First-principles data

Task: estimate the PET-MAD-S 1.6 (machine-learned potential) result for Sn2ReZrS8 (space group C2/m, #12).
Answer: unit cell volume (24 atoms) 555.4 Å³ and volume per atom 23.14 Å³

Q: What does LAK give for Pd2PtIrSi4 (space group Pm, #6)?
A: The volume of the unit cell (8 atoms) is 121.1 Å³.

Q: What does PBE0 give for alpha-tungsten monoboride?
A: The volume of the conventional unit cell is 164.3 Å³ and the number of atoms in the cell is 16.

Q: What does r2SCAN+U give for ScFeSr2O5 (space group P21/c, #14)?
A: The conventional cell volume (36 atoms) is 510.1 Å³ and the volume per atom is 14.17 Å³.